Simulation summary

1. cubic AlO2Tl [Fd-3m, cubic], mobile holes (h⁺): r2SCAN+SOC maximum power factor per unit relaxation time (PF/τ) at 300 K 36 ×10¹⁰ W/(m K² s), maximum power factor per unit relaxation time (PF/τ) at 600 K 56 ×10¹⁰ W/(m K² s), maximum power factor per unit relaxation time (PF/τ) at 900 K 65 ×10¹⁰ W/(m K² s)
2. CdI2-type nickel(IV) oxide, electron carriers: r2SCAN+U+SOC (remark: The undoped crystal's own electrons and holes change the coefficient by 10 μV/K or more up to 10¹⁸ per cm³ at 900 K, and the second set's often at heavier doping and lower temperature too. Those values hang on the gap, and on giving electrons and holes the same relaxation time. HSE06 gives these bands a gap of 2.48 eV) maximum power factor per unit relaxation time (PF/τ) at 300 K 24 ×10¹⁰ W/(m K² s), maximum power factor per unit relaxation time (PF/τ) at 600 K 63 ×10¹⁰ W/(m K² s), maximum power factor per unit relaxation time (PF/τ) at 900 K 98 ×10¹⁰ W/(m K² s)
3. orthorhombic As2Ba2Zn [Ibam, orthorhombic], mobile holes (h⁺): HSE06+SOC maximum power factor per unit relaxation time (PF/τ) at 300 K 26 ×10¹⁰ W/(m K² s), maximum power factor per unit relaxation time (PF/τ) at 600 K 48 ×10¹⁰ W/(m K² s), maximum power factor per unit relaxation time (PF/τ) at 900 K 62 ×10¹⁰ W/(m K² s)
4. tetragonal PtSe [P42/mmc, tetragonal], mobile holes (h⁺): r2SCAN+SOC (remark: The undoped crystal's own electrons and holes change the coefficient by 10 μV/K or more up to 10¹⁸ per cm³ at 300 K, up to 10¹⁹ at 600 K and up to 10²⁰ at 900 K, and the second set's often at heavier doping and lower temperature too. Those values hang on the gap, and on giving electrons and holes the same relaxation time. r2SCAN usually makes a gap too narrow. HSE06 gives these bands a gap of 1.07 eV) maximum power factor per unit relaxation time (PF/τ) at 300 K 34 ×10¹⁰ W/(m K² s), maximum power factor per unit relaxation time (PF/τ) at 600 K 78 ×10¹⁰ W/(m K² s), maximum power factor per unit relaxation time (PF/τ) at 900 K 110 ×10¹⁰ W/(m K² s)
5. triclinic AuPS4 [P-1, triclinic], mobile holes (h⁺): r2SCAN+SOC (remark: The undoped crystal's own electrons and holes change the coefficient by 10 μV/K or more up to 10¹⁸ per cm³ at 900 K, and the second set's often at heavier doping and lower temperature too. Those values hang on the gap, and on giving electrons and holes the same relaxation time. r2SCAN usually makes a gap too narrow. HSE06 gives these bands a gap of 1.90 eV) maximum power factor per unit relaxation time (PF/τ) at 300 K 4.6 ×10¹⁰ W/(m K² s), maximum power factor per unit relaxation time (PF/τ) at 600 K 12 ×10¹⁰ W/(m K² s), maximum power factor per unit relaxation time (PF/τ) at 900 K 16 ×10¹⁰ W/(m K² s)
6. chalcopyrite zinc tin diarsenide, mobile holes (h⁺): HSE06+SOC maximum power factor divided by relaxation time at 300 K with a Seebeck coefficient magnitude of at least 100 μV/K 5.5 ×10¹⁰ W/(m K² s), maximum power factor divided by relaxation time at 600 K with a Seebeck coefficient magnitude of at least 100 μV/K 25 ×10¹⁰ W/(m K² s), maximum power factor divided by relaxation time at 900 K with a Seebeck coefficient magnitude of at least 100 μV/K 55 ×10¹⁰ W/(m K² s)
7. orthorhombic caesium pertechnetate (CsTcO4) [Pnma, orthorhombic], electron carriers: HSE06+SOC (remark: The electrons are so heavy that they may hop rather than move in bands, which the calculation assumes) maximum power factor per unit relaxation time (PF/τ) at 300 K 7.2 ×10¹⁰ W/(m K² s), maximum power factor per unit relaxation time (PF/τ) at 600 K 9.9 ×10¹⁰ W/(m K² s), maximum power factor per unit relaxation time (PF/τ) at 900 K 8.7 ×10¹⁰ W/(m K² s)
8. hexagonal CCaCsFO3 [P-62m, hexagonal], electron carriers: r2SCAN+SOC maximum power factor per unit relaxation time (PF/τ) at 300 K 3.1 ×10¹⁰ W/(m K² s), maximum power factor per unit relaxation time (PF/τ) at 600 K 8.2 ×10¹⁰ W/(m K² s), maximum power factor per unit relaxation time (PF/τ) at 900 K 13 ×10¹⁰ W/(m K² s)
9. orthorhombic Co2Sb2ScTa [Pmn21, orthorhombic], electron carriers: r2SCAN+SOC (remark: The undoped crystal's own electrons and holes change the coefficient by 10 μV/K or more up to 10¹⁹ per cm³ at 900 K, and the second set's often at heavier doping and lower temperature too. Those values hang on the gap, and on giving electrons and holes the same relaxation time. HSE06 gives these bands a gap of 1.21 eV) maximum power factor per unit relaxation time (PF/τ) at 300 K 17 ×10¹⁰ W/(m K² s), maximum power factor per unit relaxation time (PF/τ) at 600 K 42 ×10¹⁰ W/(m K² s), maximum power factor per unit relaxation time (PF/τ) at 900 K 60 ×10¹⁰ W/(m K² s)
10. rhombohedral KSmTe2 [R-3m, rhombohedral], mobile holes (h⁺): HSE06 maximum power factor per unit relaxation time (PF/τ) at 300 K 8.6 ×10¹⁰ W/(m K² s), maximum power factor per unit relaxation time (PF/τ) at 600 K 22 ×10¹⁰ W/(m K² s), maximum power factor per unit relaxation time (PF/τ) at 900 K 34 ×10¹⁰ W/(m K² s)
11. monoclinic Ba2CaO8P2 [C2/m, monoclinic], electron carriers: HSE06+SOC maximum power factor per unit relaxation time (PF/τ) at 300 K 3.4 ×10¹⁰ W/(m K² s), maximum power factor per unit relaxation time (PF/τ) at 600 K 9.1 ×10¹⁰ W/(m K² s), maximum power factor per unit relaxation time (PF/τ) at 900 K 16 ×10¹⁰ W/(m K² s)
12. monoclinic Ca3HfN6Zr2 [C2/m, monoclinic], electron carriers: r2SCAN+SOC (remark: The undoped crystal's own electrons and holes change the coefficient by 10 μV/K or more up to 10¹⁸ per cm³ at 900 K, and the second set's often at heavier doping and lower temperature too. Those values hang on the gap, and on giving electrons and holes the same relaxation time. r2SCAN usually makes a gap too narrow. HSE06 gives these bands a gap of 1.38 eV) maximum power factor per unit relaxation time (PF/τ) at 300 K 10 ×10¹⁰ W/(m K² s), maximum power factor per unit relaxation time (PF/τ) at 600 K 28 ×10¹⁰ W/(m K² s), maximum power factor per unit relaxation time (PF/τ) at 900 K 51 ×10¹⁰ W/(m K² s)
13. LT-GePtTi, electron carriers: r2SCAN+SOC (remark: The undoped crystal's own electrons and holes change the coefficient by 10 μV/K or more up to 10¹⁹ per cm³ at 900 K, and the second set's often at heavier doping and lower temperature too. Those values hang on the gap, and on giving electrons and holes the same relaxation time) maximum power factor per unit relaxation time (PF/τ) at 300 K 11 ×10¹⁰ W/(m K² s), maximum power factor per unit relaxation time (PF/τ) at 600 K 43 ×10¹⁰ W/(m K² s), maximum power factor per unit relaxation time (PF/τ) at 900 K 74 ×10¹⁰ W/(m K² s)
14. monoclinic S2Sb2Se [C2/m, monoclinic], mobile holes (h⁺): HSE06+SOC maximum power factor divided by relaxation time at 300 K with a Seebeck coefficient magnitude of at least 100 μV/K 6.9 ×10¹⁰ W/(m K² s)
15. orthorhombic LiNO3·3H2O [Cmcm, orthorhombic], electron carriers: HSE06+SOC maximum power factor per unit relaxation time (PF/τ) at 300 K 6.4 ×10¹⁰ W/(m K² s), maximum power factor per unit relaxation time (PF/τ) at 600 K 11 ×10¹⁰ W/(m K² s), maximum power factor per unit relaxation time (PF/τ) at 900 K 12 ×10¹⁰ W/(m K² s)
16. monoclinic CaF10Te2 [C2/c, monoclinic], mobile holes (h⁺): r2SCAN+SOC (remark: The holes are so heavy that they may hop rather than move in bands, which the calculation assumes) maximum power factor per unit relaxation time (PF/τ) at 300 K 7.0 ×10¹⁰ W/(m K² s), maximum power factor per unit relaxation time (PF/τ) at 600 K 14 ×10¹⁰ W/(m K² s), maximum power factor per unit relaxation time (PF/τ) at 900 K 18 ×10¹⁰ W/(m K² s)